First-principles data

| formula | symmetry | case | functional | remark | formation energy [eV per atom] | experiment |
|---|---|---|---|---|---|---|
| Ta-Rh compound Ta$_5$Rh | P4/mmm | - | DFT-r2SCAN | - | -0.2 | - |
| Rh-Fe compound Rh$_5$Fe | P4/mmm | - | DFT-HSE06 | doubtful: it includes the strain energy of another functional's geometry | -0.1 | - |
| Hg$_2$SnSiBi$_4$ | I$\bar{4}$ | - | MACE-MPA-0 (machine-learned potential) | - | 0.2 | - |
| Sc-Au-Cu-Ga compound Sc$_4$AuCu$_2$Ga | R$\bar{3}$m | - | SOGGA | - | -0.5 | - |
| Zr$_4$CN$_3$ | Cmmm | - | DFT (LDA) | doubtful: it includes the strain energy of another functional's geometry | -1.9 | - |
| V$_4$Mn$_5$Si (vanadium manganese silicide) | P4/mmm | - | DFT-r2SCAN | - | -0.3 | - |
| Ag$_2$SeO$_4$ | Fddd | - | HSEsol | - | -0.5 | formation enthalpy -396 kJ/mol (298.15 K) |
| Ca-Cd compound CaCd | Pnma | - | DFT-PBEsol | - | -0.3 | - |
| Ag4SeS | P21 | - | HSE06+D3 | - | -0.1 | - |
| TlNiO$_3$ (thallium nickel oxide) | P2$_1$/c | - | r²SCAN+U | - | -0.9 | - |
| ZrNb$_5$N$_6$ (zirconium niobium nitride) | P$\bar{6}$m2 | - | DFT-r2SCAN | - | -1.4 | - |
| La-Lu-Cu compound LaLu$_2$Cu | P4mm | - | WC | - | 0.0 | - |
| SrInAs (strontium indium arsenide) | P3m1 | - | PET-OMat-S (machine-learned potential) | - | -0.7 | - |
| Li$_2$YBiTe$_4$ (lithium yttrium bismuth telluride) | P2/m | - | PET-OMat-S (machine-learned potential) | - | -0.9 | - |
| Ti$_3$N (titanium nitride) | P$\bar{3}$1c | - | DFT-r2SCAN | - | -1.1 | - |
| VNi$_3$P$_3$ (vanadium nickel phosphide) | Pbam | - | r²SCAN+rVV10 | - | -0.7 | - |
| Zr$_3$CrAl$_3$Ge$_2$ (zirconium chromium aluminum germanide) | P$\bar{6}$2m | - | DFT-r2SCAN | - | -0.5 | - |
| MgSn$_2$S$_2$Se | I4/mmm | - | WC | doubtful: it includes the strain energy of another functional's geometry | -0.7 | - |
| Sc-Nb-Ga compound Sc$_4$NbGa$_3$ | I4/mmm | - | SG4 | - | -0.4 | - |
| YMoN$_3$ (yttrium molybdenum nitride) | Ama2 | - | WC | doubtful: it includes the strain energy of another functional's geometry | -1.2 | - |
| Ba$_3$Ti$_2$O$_6$ (barium titanium oxide) | I4/mmm | - | SevenNet-l3i5 (machine-learned potential) | - | -2.8 | - |
| V-Fe-Al compound VFe$_6$Al$_5$ | P2/m | - | DFT-r2SCAN | - | -0.2 | - |
| LuTl$_2$InCl$_6$ (lutetium thallium indium chloride) | R3 | - | DFT-HSE06 | - | -1.6 | - |
| Pa$_3$SnN$_4$ (protactinium tin nitride) | P4/mmm | - | DFT-r2SCAN | - | -1.7 | - |
| Li4RhPdCd2 | P-4m2 | - | DFT-r2SCAN | - | -0.3 | - |
| SrZn7Hf8F48 | R-3 | no spin | PBE0 | - | -3.5 | - |
| Mg-Ni-Zn compound Mg$_2$Ni$_3$Zn | P6$_3$/mmc | - | DFT-r2SCAN | - | -0.2 | - |
| La$_3$ScSb$_5$ (lanthanum scandium antimonide) | P6$_3$/mcm | - | r²SCAN+rVV10 | - | -1.3 | - |
| Hf-Zn-Al compound HfZn$_2$Al | P4/mmm | - | DFT-PBEsol | - | -0.3 | - |
| BiNbO4 | Pnna | - | DFT (LDA) | - | -2.4 | - |
| NOF$_3$ | R3m | - | r²SCAN+rVV10 | - | -0.6 | - |
| CsRhTe2 | R-3m | - | PET-MAD-S 1.6 (machine-learned potential) | - | -0.7 | - |